{"formula": "Ir5Zn", "sg": "P4/mmm", "case": "193Ir Mössbauer spectrum", "xc": "r2SCAN meta-GGA", "mean IS (vs. metallic Ir) [mm/s]": -0.03}
{"formula": "Lu2Ir3Si5", "sg": "No. 72", "case": "193Ir Mössbauer spectrum", "xc": "r2SCAN meta-GGA", "mean IS (vs. metallic Ir) [mm/s]": 0.67}
{"formula": "La2Ir3AgSn4", "sg": "P-4m2", "case": "193Ir Mössbauer spectrum", "xc": "r2SCAN meta-GGA", "mean IS (vs. metallic Ir) [mm/s]": -0.01}
{"formula": "La2RuIr3Ge4", "sg": "P-4m2", "case": "193Ir Mössbauer spectrum", "xc": "r2SCAN meta-GGA", "mean IS (vs. metallic Ir) [mm/s]": 0.38}